| crystal | symmetry | system | theory | result |
|---|---|---|---|---|
| InGaZnO4 | P2/m | Hf on In's site next to Li on Zn's site, an ordered alloy | HSE06 | total magnetization for charge state q = +2 2 μ_B; total magnetization for charge state q = +1 1 μ_B; total magnetization for charge state q = 0 0 μ_B |
| BaTi8NbGa26AlO5 (001) surface | #107 | - | r²SCAN | surface energy γ 0.46 J/m^2 |